crystal, space group, method, result
UCr₂Na₂Se₆, #12, DFT (r2SCAN), absolute local spin moment on Cr including SOC 2.99 μ_B; absolute local spin moment on U including SOC 1.85 μ_B; net spin magnetic moment including spin–orbit interaction 7.90 μB per formula unit
AmClF₂, #63, DFT (r2SCAN), absolute local spin moment on Am including SOC 5.34 μ_B; net spin magnetic moment including spin–orbit interaction 5.85 μB per formula unit
UEuRa₂O₆, #14, DFT (r2SCAN), absolute local spin moment on Eu including SOC 6.18 μ_B; absolute local spin moment on U including SOC 0.52 μ_B; net spin magnetic moment including spin–orbit interaction 6.92 μB per formula unit
ZrPu₃Pa₂N₆, #12, DFT (r2SCAN), absolute local spin moment on Pu including SOC 4.24 μ_B; net spin magnetic moment including spin–orbit interaction 15.18 μB per formula unit
AuVZr₂, #123, DFT (r2SCAN), absolute local spin moment on Zr including SOC 0.18 μ_B; absolute local spin moment on V including SOC 1.96 μ_B
Ba2NpO4, I4/mmm, DFT (r2SCAN), absolute local spin moment on Np including SOC 2.43 μ_B; net spin magnetic moment including spin–orbit interaction 2.86 μB per formula unit
AgHgS₂O₈, #12, DFT (r2SCAN), absolute local spin moment on Ag including SOC 0.44 μ_B
BiCe₃O₄Cl₄, #25, r2SCAN+U, absolute local spin moment on Ce including SOC 0.93 μ_B; net spin magnetic moment including spin–orbit interaction 2.97 μB per formula unit
VPaPb₂O₆, #14, DFT (r2SCAN), absolute local spin moment on V including SOC 1.48 μ_B
Pt₉TaTi₂, #123, DFT (r2SCAN), absolute local spin moment on Ti including SOC 0.27 μ_B
CdRhPuO6, P-31c, r2SCAN+U, absolute local spin moment on Pu including SOC 1.34 μ_B
NpNa₂I₈, #12, r2SCAN+rVV10, absolute local spin moment on Np including SOC 2.92 μ_B; net spin magnetic moment including spin–orbit interaction 2.33 μB per formula unit
Pb3Mn2PaO9, P-3m1, r2SCAN+U, absolute local spin moment on Mn including SOC 3.05 μ_B; net spin magnetic moment including spin–orbit interaction 7.00 μB per formula unit
SnEu₃I₈, #166, r2SCAN+rVV10, absolute local spin moment on Eu including SOC 6.90 μ_B; net spin magnetic moment including spin–orbit interaction 20.93 μB per formula unit
IrK₃Rb₂O₆, #12, DFT (r2SCAN), absolute local spin moment on Ir including SOC 0.68 μ_B
Pu₃Cs₃SbS₈, #166, r2SCAN+rVV10, absolute local spin moment on Pu including SOC 4.32 μ_B; net spin magnetic moment including spin–orbit interaction 13.54 μB per formula unit
AgCrSnCl6, P312, r2SCAN+U+rVV10, absolute local spin moment on Cr including SOC 2.78 μ_B
V₂AmO₅, #59, r2SCAN+U, absolute local spin moment on Am including SOC 5.55 μ_B; absolute local spin moment on V including SOC 0.99 μ_B; net spin magnetic moment including spin–orbit interaction 8.85 μB per formula unit
PaMnSbO₆, #163, r2SCAN+U, absolute local spin moment on Mn including SOC 4.36 μ_B
NpMo2O6, P42/mnm, r2SCAN+U, absolute local spin moment on Np including SOC 2.16 μ_B; absolute local spin moment on Mo including SOC 1.41 μ_B; net spin magnetic moment including spin–orbit interaction 6.89 μB per formula unit
Hf₂CoCaN₄, #63, DFT (r2SCAN), absolute local spin moment on Co including SOC 1.84 μ_B
Sn₄Au₂Co, #12, DFT (r2SCAN), absolute local spin moment on Co including SOC 0.70 μ_B; net spin magnetic moment including spin–orbit interaction 0.53 μB per formula unit
NaMgSnCl6, P-31c, r2SCAN+rVV10, absolute local spin moment on Sn including SOC 0.27 μ_B; net spin magnetic moment including spin–orbit interaction 1.00 μB per formula unit
Pt₁₃Ni₂La₃, #191, DFT (r2SCAN), absolute local spin moment on Ni including SOC 0.31 μ_B; net spin magnetic moment including spin–orbit interaction 0.52 μB per formula unit
CePt2B, P6222, DFT (r2SCAN), absolute local spin moment on Ce including SOC 0.89 μ_B; net spin magnetic moment including spin–orbit interaction 0.96 μB per formula unit
PuOTe, #129, DFT (r2SCAN), absolute local spin moment on Pu including SOC 3.78 μ_B
Au₂Pd₃Fe, #65, DFT (r2SCAN), absolute local spin moment on Fe including SOC 3.51 μ_B; absolute local spin moment on Pd including SOC 0.22 μ_B; net spin magnetic moment including spin–orbit interaction 4.10 μB per formula unit
VW2Se2S4, P3m1, r2SCAN+rVV10, absolute local spin moment on V including SOC 0.97 μ_B; net spin magnetic moment including spin–orbit interaction 1.00 μB per formula unit
YbSe₄Cl₆, #2, r2SCAN+rVV10, absolute local spin moment on Yb including SOC 0.63 μ_B
Mo₃TlCs₂F₁₂, #12, r2SCAN+U, absolute local spin moment on Mo including SOC 1.69 μ_B; net spin magnetic moment including spin–orbit interaction 3.00 μB per formula unit
PuKRb₂Cl₆, #14, r2SCAN+rVV10, absolute local spin moment on Pu including SOC 4.55 μ_B; net spin magnetic moment including spin–orbit interaction 4.86 μB per formula unit
Tl2CuCl3F, Cmmm, DFT (r2SCAN), absolute local spin moment on Cu including SOC 0.63 μ_B